With r²SCAN+U, we obtain for trigonal barium strontium molybdenum oxide (Ba3SrMo2O9) (space group P-3m1) a gap slope with pressure of -21.7 meV/GPa, a computed gap slope with log volume of 2.06 eV, a computed least direct gap slope with log volume of 0.75 eV, a log moment slope with log volume of 0.46 and a hydrostatic bulk modulus of 94.8 GPa. Calculations on triclinic FeAl2Se3S (space group P1) (for T = 300 K) with r2SCAN meta-GGA yield a cubic forces at classical thermal displacements percent of harmonic of 18, a four phonon percent of heat carrying phonons scattering of 9 and a tunnelling percent of conductivity of 1. Calculations on rhombohedral Ba4N2FBr (space group R-3m) with evGW0@r²SCAN yield a computed widest gap near the Fermi level of 1.949 eV and a computed gap between filled and empty levels of 1.949 eV. With r²SCAN+rVV10, we obtain for BaIn2Se4 (space group Cccm) an electron effective mass of 0.36 m_e. With r²SCAN+rVV10 with HSE06 band edges, we obtain for an As-site vacancy in triclinic potassium aluminum arsenide (K3AlAs2) (space group P-1) (2i, frac. coords. 0.13 0.91 0.54, growth conditions minimizing the defect's E_form) (remark: further charges may be stable) a formation energy with Fermi level in mid gap of 0.73 eV. With PET-OMAD-S (machine-learned potential), we obtain for CsRbH4N2 (space group Pm) a lowest optical phonon at the zone centre (negative if imaginary) of 52.65 cm⁻¹. Calculations on a C-for-Ge substitution (site 2 of 6) in monoclinic Sn3Ge6Si (space group Cm) (1/18 substitution) with r2SCAN meta-GGA yield a substitution energy of 2.45 eV. With rMS-RPBEl, we obtain for triclinic ScPS4 (space group P-1) (-0.75% isotropic strain within the (001) plane) an electron effective mass of 1.02 m_e. Calculations on amorphous Si33.4Zr6.9O17.9N41.8 with r2SCAN meta-GGA (remark: a learned potential made the glass) yield a static dielectric constant of 10.803. Experiment gives K2ThF6 (phase not stated) a refractive index of 1.488 (at 589 nm, middle principal value) and a refractive index of 1.463 (at 589 nm, least principal value). Calculations on orthorhombic potassium thorium fluoride (K2ThF6) (space group Immm) with r²SCAN shifted to the HSE06 gap yield a refractive index at 589 nm (along a) of 1.45, a refractive index at 589 nm (along b) of 1.46 and a refractive index at 589 nm (along c) of 1.47. Calculations on holes in Mg3CdO4 (space group Pmmm) with r²SCAN with spin–orbit coupling yield a highest power factor over relaxation time (300 K) of 11 ×10¹⁰ W/(m K² s), a highest power factor over relaxation time (600 K) of 27 ×10¹⁰ W/(m K² s) and a highest power factor over relaxation time (900 K) of 49 ×10¹⁰ W/(m K² s). Calculations on monoclinic Sr2La6Cu7FeO20 (space group Pm) with r²SCAN+U yield a shear modulus of 64.7 GPa, a Young's modulus of 169 GPa, a Poisson ratio of 0.31, a density of 6.75 g/cm³, a hydrostatic bulk modulus of 146 GPa and a universal anisotropy index of 0.71. Calculations on C10H10Br2Cl4N2O2U (space group C2/m) with r²SCAN+rVV10 yield an electron density of states mass of 30 m_e, an effective density of conduction states at 300 K of 4.2e+21 per cm³, a distance to the next conduction band of 0.14 eV, a hole mass of 26 m_e, a hole density of states mass of 11 m_e and an effective density of valence states at 300 K of 8.6e+20 per cm³. With r2SCAN meta-GGA, we obtain for hexagonal intermetallic KAu5 (space group P6/mmm) a resistivity rise at 300 K of 0.34 % per K, a resistivity at 77 K of 2.5 μΩ cm, a resistivity of 8nm wire along best of three axes at 300 K of 18 μΩ cm, a current weighted mean free path at 300 K of 16 nm, a Drude lifetime at 300 K of 14 fs and an electronic thermal conductivity by Wiedemann Franz at 300 K of 66 W/(m K). Calculations on triclinic CsHgBiBr3Cl3 (space group P1) with r2SCAN meta-GGA (remark: doubtful: two programs disagree under PBEsol) yield a mean distance to the nearest neighbour of 2.731 Å. With r2SCAN meta-GGA, we obtain for orthorhombic lithium calcium nitride (Li2Ca3N6) (space group Pmma) a plasma frequency of 2.07 eV, a rms Fermi velocity of 2.81 ×10⁵ m/s, a resistivity times mean free path of 36.8 ×10⁻¹⁶ Ω m², a lowest plasma frequency of 1.22 eV, a highest plasma frequency of 3.14 eV and a resistivity times mean free path along best axis of 17.1 ×10⁻¹⁶ Ω m².